Calculated properties

crystal	space group	theory	result
Co-Ni-Rh compound CoNiRh	Imm2, no. 44	r2SCAN	EFG Vzz (Co) -0.57 ×10²¹ V/m²; EFG asymmetry (Co) 1; magnitude of the Co quadrupole coupling constant 5.80 MHz; maximum cobalt nuclear quadrupole resonance (NQR) frequency 1.11 MHz; EFG Vzz (Ni) 1.67 ×10²¹ V/m²; EFG asymmetry (Ni) 0.19
CaLaCu	I4mm	r²SCAN+rVV10	EFG Vzz (Ca) -0.44 ×10²¹ V/m²; EFG asymmetry (Ca) 0.00; magnitude of the Ca quadrupole coupling constant 0.437 MHz; maximum calcium nuclear quadrupole resonance (NQR) frequency 0.094 MHz; EFG Vzz (La) -6.56 ×10²¹ V/m²; EFG asymmetry (La) 0.00
Sr2AuAl6Si4 (strontium gold aluminum silicide)	R-3m, no. 166	r2SCAN	EFG Vzz (Sr) -0.80 ×10²¹ V/m²; EFG asymmetry (Sr) 0.00; magnitude of the Sr quadrupole coupling constant 5.92 MHz; maximum strontium nuclear quadrupole resonance (NQR) frequency 0.986 MHz
La2Pd4InAl	P-3m1	r2SCAN	EFG Vzz (La) -8.81 ×10²¹ V/m²; EFG asymmetry (La) 0.00; magnitude of the La quadrupole coupling constant 43.9 MHz; maximum lanthanum nuclear quadrupole resonance (NQR) frequency 9.40 MHz; EFG Vzz (In) 17.9 ×10²¹ V/m²; EFG asymmetry (In) 0.00
ScNi3	Pm-3m	r2SCAN	EFG Vzz (Sc) 0.00 ×10²¹ V/m²; EFG Vzz (Ni) -1.55 ×10²¹ V/m²; EFG asymmetry (Ni) 0.00; magnitude of the Ni quadrupole coupling constant 6.09 MHz; maximum nickel nuclear quadrupole resonance (NQR) frequency 3.04 MHz
SrSn4(PO4)6	R-3, no. 148	r2SCAN	EFG Vzz (Sr) -11.6 ×10²¹ V/m²; EFG asymmetry (Sr) 0.00; magnitude of the Sr quadrupole coupling constant 85.3 MHz; maximum strontium nuclear quadrupole resonance (NQR) frequency 14.2 MHz; EFG Vzz (P) -1.18 ×10²¹ V/m²; EFG asymmetry (P) 0.57
AgZnIrF6	P-31c	r2SCAN	EFG Vzz (F) 12.8 ×10²¹ V/m²; EFG asymmetry (F) 0.83
Fr3Sb2Cl9	P-3m1, no. 164	r²SCAN+rVV10	EFG Vzz (Sb) -5.74 ×10²¹ V/m²; EFG asymmetry (Sb) 0.00; magnitude of the Sb quadrupole coupling constant 75.3 MHz; maximum antimony nuclear quadrupole resonance (NQR) frequency 22.6 MHz
C5H9N2O8Sm	C2221, no. 20	r²SCAN+rVV10	EFG Vzz (N) -5.14 ×10²¹ V/m²; EFG asymmetry (N) 0.47; magnitude of the N quadrupole coupling constant 2.54 MHz; maximum nitrogen nuclear quadrupole resonance (NQR) frequency 2.20 MHz
KSr2PuO5 (potassium strontium plutonium oxide)	Immm, no. 71	r²SCAN+U	EFG Vzz (K) 2.34 ×10²¹ V/m²; EFG asymmetry (K) 0.15; magnitude of the K quadrupole coupling constant 3.41 MHz; maximum potassium nuclear quadrupole resonance (NQR) frequency 1.71 MHz; EFG Vzz (Sr) 6.12 ×10²¹ V/m²; EFG asymmetry (Sr) 0.55
NbFePt4	C2/m	r2SCAN	EFG Vzz (Nb) 4.26 ×10²¹ V/m²; EFG asymmetry (Nb) 0.57; magnitude of the Nb quadrupole coupling constant 33.0 MHz; maximum niobium nuclear quadrupole resonance (NQR) frequency 5.34 MHz; EFG Vzz (Fe) -3.75 ×10²¹ V/m²; EFG asymmetry (Fe) 0.37
Sr-Ca-Ag compound Sr2Ca5Ag2	Cmce, no. 64	r2SCAN	EFG Vzz (Sr) -1.72 ×10²¹ V/m²; magnitude of the Sr quadrupole coupling constant 12.7 MHz; maximum strontium nuclear quadrupole resonance (NQR) frequency 2.11 MHz; EFG Vzz (Ag) -4.03 ×10²¹ V/m²
ScNiB2	Pnma	r2SCAN	EFG Vzz (Sc) -0.96 ×10²¹ V/m²; EFG asymmetry (Sc) 0.07; magnitude of the Sc quadrupole coupling constant 5.10 MHz; maximum scandium nuclear quadrupole resonance (NQR) frequency 1.09 MHz; EFG Vzz (Ni) -0.79 ×10²¹ V/m²; EFG asymmetry (Ni) 0.90
V-Ru-Rh compound VRuRh	P63/mmc, no. 194	r2SCAN	EFG Vzz (V) 3.61 ×10²¹ V/m²; EFG asymmetry (V) 0.00; magnitude of the V quadrupole coupling constant 4.54 MHz; maximum vanadium nuclear quadrupole resonance (NQR) frequency 0.973 MHz; EFG Vzz (Ru) 1.03 ×10²¹ V/m²; EFG asymmetry (Ru) 0.00
HgBeS2 (mercury beryllium sulfide)	I-42d, no. 122	r2SCAN	EFG Vzz (Be) -0.06 ×10²¹ V/m²; EFG asymmetry (Be) 0.00; magnitude of the Be quadrupole coupling constant 0.077 MHz; maximum beryllium nuclear quadrupole resonance (NQR) frequency 0.038 MHz; EFG Vzz (S) -3.00 ×10²¹ V/m²; EFG asymmetry (S) 0.21
TaRu2Au	P4/mmm	r2SCAN	EFG Vzz (Ta) -4.36 ×10²¹ V/m²; EFG asymmetry (Ta) 0.00; magnitude of the Ta quadrupole coupling constant 334 MHz; maximum tantalum nuclear quadrupole resonance (NQR) frequency 71.6 MHz; EFG Vzz (Ru) 4.05 ×10²¹ V/m²